First-principles data

crystal	space group	system	functional	remark	result
Sr2AmOsO6	P21/c	-	r2SCAN meta-GGA	-	V/N 14.2 Å³/atom
ThP(100)/Mo2N(001) interface	-	-	r2SCAN+rVV10	-	interfacial work of separation 2.67 J m⁻²; smallest cross-interface atomic separation 2.41 Å; Φ(ThP) − Φ(Mo2N) -0.869 eV
CeTmRu(101) surface	Pnma	-	r2SCAN meta-GGA	-	surface energy γ 1.30 J m⁻²
Ca2IrZn	R3m	-	r2SCAN+rVV10	-	average Bader charge of Ca 1.16 e; average Bader charge of Ir -2.13 e; average Bader charge of Zn -0.19 e
amorphous Al2O3	-	Yb-on-Al substitution, site-mean value, Fermi energy at the valence band edge, chemical potentials from face-centered cubic ytterbium and face-centered cubic aluminum	r2SCAN meta-GGA	the same calculation in HSE06 failed its lab check; a learned potential made the glass; a lower structure may be missing	formation energy of the +1 charge state 0.65 eV
Ca3MgSi2O8	P21/c	-	r2SCAN meta-GGA	-	average Bader charge of Ca 1.62 e; average Bader charge of Mg 1.77 e; average Bader charge of Si 3.30 e; average Bader charge of O -1.65 e
xenotime-type ScAsO4	-	O monovacancy	DD-RSH-CAM	further charges may be stable	(2+/0) defect level above the top of the valence band 3.55 eV; (2+/0) defect level below the bottom of the conduction band 4.13 eV
SmAsS	Pnma	-	r2SCAN meta-GGA	-	400–700 nm absorption cross section per volume of a sphere in water in the small-particle limit 13 μm²/μm³; 700–1350 nm absorption cross section per volume of a sphere in water in the small-particle limit 3.6 μm²/μm³
Fe3Ni8	C2/m	-	r2SCAN+SOC	-	spin magnetization 1.40 T
Sr3ZnIn	Cmcm	-	r2SCAN meta-GGA	-	compression modulus 22 GPa
CdInPSe	R3m	-	DFT-LDA	-	ΔEf -0.36 eV atom⁻¹
Ta2ZnC	P63/mmc	-	r2SCAN meta-GGA	-	400–700 nm absorption cross section per volume of a sphere in water in the small-particle limit 14 μm²/μm³; 700–1350 nm absorption cross section per volume of a sphere in water in the small-particle limit 4.7 μm²/μm³
Ba4AsPO	Cmcm	conduction electrons	r2SCAN+SOC	The undoped crystal's own electrons and holes change the coefficient by 10 μV/K or more up to 10¹⁸ per cm³ at 900 K, and the second set's often at heavier doping and lower temperature too. Those values hang on the gap, and on giving electrons and holes the same relaxation time. r2SCAN usually makes a gap too narrow. HSE06 gives these bands a gap of 1.19 eV	absolute Seebeck coefficient S(T = 900 K) at doping level N = 1e+18 cm⁻³ -482 μV/K; absolute Seebeck coefficient S(T = 900 K) at doping level N = 1e+19 cm⁻³ -312 μV/K; absolute Seebeck coefficient S(T = 900 K) at doping level N = 1e+20 cm⁻³ -142 μV/K
Cu6InSi	Pmm2	neutral Si-on-Cu antisite (site 4 of 4), 32-atom cell, from the pure elements	PET-OMat-S (machine-learned potential)	-	formation energy E_f 0.46 eV
MgCu2Se2	P-3m1	-	DFT-LDA	without LO-TO splitting	highest-frequency Γ mode without LO–TO splitting 246 cm^-1
NbWMo2	F-43m	-	r2SCAN meta-GGA	-	unscreened free-electron (Drude) plasma energy 7.37 eV; lowest plasmon excitation energy 11.54 eV; plasmonic figure of merit −ε′/ε″ at 633 nm 0.11; solar absorptivity of the opaque material 33 %; daylight transmittance of a 10 nm film 16 %; avg. Im ε_inter for λ from 800 to 2500 nm 38
Bi2Ir2O7(110)/RbErO2(10-14) interface	-	-	r2SCAN+rVV10	this method failed a lab check: work of separation	interfacial work of separation 1.26 J m⁻²
AlSe	P63/mmc	interstitial H atom	r2SCAN+rVV10, against HSE06's band edges	relaxed again to a c axis 9% shorter than its try's	donor ionisation energy (EC − ED) 0.68 eV; EA − EV 1.13 eV; depth ΔE of the deepest defect level from the closer of Ec and Ev 0.68 eV; defect formation energy of interstitial hydrogen in the +1 charge state for EF at the top of the valence band 0.13 eV
B20 RuGe	P213	elements: metals	r2SCAN meta-GGA	-	formation energy of the most stable exchange antisite pair 2.64 eV
ordered Cd0.5Zn0.5O	Pna21	holes	HSE06+SOC	-	peak thermoelectric power factor per relaxation time at 300 K 12 ×10¹⁰ W/(m K² s); peak thermoelectric power factor per relaxation time at 600 K 36 ×10¹⁰ W/(m K² s); peak thermoelectric power factor per relaxation time at 900 K 55 ×10¹⁰ W/(m K² s)
BaY2Mg3	P4/mmm	-	r2SCAN meta-GGA	-	optical reflectivity R at 450 nm 56 %; optical reflectivity R at 550 nm 52 %; optical reflectivity R at 633 nm 52 %; optical reflectivity R at 650 nm 54 %
CuWO4	P21/c	(001) surface, 7.9 Å film	N12	not the ground state; doubtful: it includes the strain energy of another functional's geometry	surface energy γ 0.61 J m⁻²
Rb2MnS3	Cmce	-	r2SCAN+rVV10	-	net spin moment 0.50 μB/atom
MnNiPtAl	F-43m	-	r2SCAN meta-GGA	-	magnetic polarization J 1.03 T; Fermi-level spin polarization -48 %
orthorhombic CaTiO3	-	Li-on-Ca substitution	r2SCAN with HSE06 band edges	further charges may be stable; By its imaginary polar vibration the perfect crystal would distort at 0 K, and these numbers are for the undistorted form	number of unpaired electrons (q = +2) 1; number of unpaired electrons (q = -1) 0.00
Ta6CN2	P-31m	-	r2SCAN meta-GGA	-	avg. Im ε_inter for λ from 800 to 2500 nm 25
MoO3-II	P21/m	Bi-on-Mo substitution, on 1 of 8 sublattice sites	DFT-LDA	-	net μ_spin per cell 1 μ_B; largest single-site spin moment (m_max) 0.627 μ_B
La6In2O	Fm-3m	-	r2SCAN meta-GGA	-	average volume of lanthanum atoms by Bader partitioning 28.3 Å³; average volume of indium atoms by Bader partitioning 43.1 Å³; average volume of oxygen atoms by Bader partitioning 12.2 Å³
Zr3Ti2Si3	P63/mcm	-	r2SCAN meta-GGA	-	ΔEf -0.89 eV atom⁻¹
Y3Ag3Au2	P-62m	-	r2SCAN meta-GGA	-	DOS at the Fermi level (SOC included) 0.51 per eV per atom
hexagonal La2O3	P-3m1	O monovacancy adjacent to a Sr-on-La substitution	HSE06 hybrid DFT	-	metastable (1-/2-) defect level above the top of the valence band 5.16 eV; metastable (1-/2-) defect level below the bottom of the conduction band 0.14 eV; metastable (2-/3-) defect level above the top of the valence band 5.17 eV; metastable (2-/3-) defect level below the bottom of the conduction band 0.14 eV
Mg2Ni5AlB2	P4/mbm	-	r2SCAN meta-GGA	-	net spin moment 0.04 μB/atom